powellite (calcium molybdenum oxide), (001) face | G₀W₀@r2SCAN, with the vacuum from r2SCAN | G0W0 electron affinity of the most stable surface: 3.18 eV | E_vac − E_VBM (G0W0, lowest-energy surface): 8.89 eV